DFT results

1. Y3Mg3ZnAl2 (space group #189): r2SCAN CIELAB lightness L* 85, CIE 1976 a* coordinate -4, CIELAB b* 8, CIELAB chroma C* 9
2. Se (space group #20): r2SCAN refractive index for light polarized along the a axis 2.758, refractive index for polarisation parallel to the b-axis 2.535, index of refraction for c-polarized light 3.108 [measured: Se (trigonal, P3121): refractive index 2.78 (at 10000 nm, in the basal plane, constant over 9-23 um), refractive index 3.608 (single crystal, at 1060 nm, along c, 296 K)]
3. Mg2HgO3 (space group P42/mmc): PBEsol lowest zone-centre optic mode frequency (negative when imaginary) -46.54 cm⁻¹
4. spinel MgFe2O4: r2SCAN+U VB1–VB2 splitting in the spin channel of the VBM 0.02 eV